Calculated properties

- AgPtO2 (P2/m): lattice dynamics at Γ (perturbation theory in HSE06, with r²SCAN's k-mesh correction) lowest zone-centre optical mode frequency 36 cm⁻¹, frequency of the highest optical mode at q = 0 neglecting LO–TO splitting 705 cm⁻¹